compound & space group & case & theory & remark & result \\
\hline
Ge(SO3)2 & P21/c & As on Ge's site & r2SCAN with HSE06 band edges & - & emission FWHM at 300 K for hole capture in charge state -1 0.71 eV \\
SrMg$_{2}$Sb$_{2}$ & #164 & oxygen replacing antimony & r2SCAN+rVV10 with HSE06 band edges & - & emission FWHM at 300 K for hole capture in charge state 0 0.32 eV \\
Sr$_{2}$YSbO$_{6}$ & #14 & tungsten replacing antimony & r2SCAN with HSE06 band edges & further charges may be stable & emission FWHM at 300 K for hole capture in charge state 0 0.71 eV \\
Zn2OS & I-42d & N on O's site & r2SCAN with HSE06 band edges & - & emission linewidth at 300 K for electron capture by the 0 charge state 0.32 eV \\